CdC₆O₄Cl₂·3H₂O (C2/c); r2SCAN+rVV10; effective mass of electrons at an angle of 7° to the normal of the ab plane: 2.3 m₀; electron mass 7° off the a-axis: 9.9 m₀; m_e*[010]: 22 m₀
MoN(101̄0)/Os(0001) interface; r2SCAN+rVV10; separation work: 3.62 J/m2; adhesion work (no more than twice the surface energy of the metal): 3.62 J/m2; angle of contact: 90.3 °; vertical distance across the interface: 1.88 angstrom